At the DFT-r2SCAN level, CaPdAs2 (Cmcm) shows a permittivity at 633 nm (ε1) of -4.7 and a permittivity at 633 nm (ε2) of 9.6. According to DFT-r2SCAN, MgAu2Zn5 (Immm) has a permittivity at 633 nm (ε1) of -22 and a permittivity at 633 nm (ε2) of 21. At the r²SCAN+rVV10 level, AuSb2As2 (C2/m, No. 12) shows a permittivity at 633 nm (ε1) of -19 and a permittivity at 633 nm (ε2) of 33. According to DFT-r2SCAN, SrAgGa (C2/m) has a permittivity at 633 nm (ε1) of -3.1 and a permittivity at 633 nm (ε2) of 16. At the DFT-r2SCAN level, Ba2PdAu4Ga3 (P-4m2, No. 115) shows a permittivity at 633 nm (ε1) of -8.0 and a permittivity at 633 nm (ε2) of 15. At the r²SCAN+rVV10 level, BaAg2Sb2 (P4/nmm) shows a permittivity at 633 nm (ε1) of 11 and a permittivity at 633 nm (ε2) of 9.4. According to DFT-r2SCAN, CrFe2Ru (P4/mmm, No. 123) has a permittivity at 633 nm (ε1) of 0.89 and a permittivity at 633 nm (ε2) of 40. At the DFT-r2SCAN level, AuIn2Ga (R3m) shows a permittivity at 633 nm (ε1) of -25 and a permittivity at 633 nm (ε2) of 19. At the DFT-r2SCAN level, FeCo7 (Cmmm) shows a permittivity at 633 nm (ε1) of -8.4 and a permittivity at 633 nm (ε2) of 23. According to DFT-r2SCAN, Ca3Ga2Ge3 (Cmcm) has a permittivity at 633 nm (ε1) of 9.1 and a permittivity at 633 nm (ε2) of 15. According to r²SCAN+rVV10, YbMg2Bi2 (P-3m1) has a permittivity at 633 nm (ε1) of 15 and a permittivity at 633 nm (ε2) of 3.0. According to DFT-r2SCAN, Ba2Cu3AuSb4 (P-4m2, No. 115) has a permittivity at 633 nm (ε1) of 9.1 and a permittivity at 633 nm (ε2) of 10. At the DFT-r2SCAN level, YMg5Au2 (Immm) shows a permittivity at 633 nm (ε1) of -15 and a permittivity at 633 nm (ε2) of 17. At the DFT-r2SCAN level, HfAu6Zn (C2/m) shows a permittivity at 633 nm (ε1) of -5.4 and a permittivity at 633 nm (ε2) of 24. At the DFT-r2SCAN level, Y6CuS4 (Cmcm, No. 63) shows a permittivity at 633 nm (ε1) of -5.8 and a permittivity at 633 nm (ε2) of 8.2. According to DFT-r2SCAN, Ca2Cu3Zn4 (Fmmm) has a permittivity at 633 nm (ε1) of -14 and a permittivity at 633 nm (ε2) of 17.